DFT results

Crystal & Symmetry & Method & Principal EFG component Vzz at the As site [×10²¹ V/m²] & Arsenic electric field gradient (EFG) asymmetry parameter & Magnitude of CQ(As) [MHz] & Highest nuclear quadrupole resonance frequency of arsenic [MHz] & Principal EFG component Vzz at the Se site [×10²¹ V/m²] & Selenium electric field gradient (EFG) asymmetry parameter \\
\hline
Ac3As2Se & Immm & r2SCAN+rVV10 & -0.71 & 0.94 & 5.33 & 3.04 & 1.17 & 0.94 \\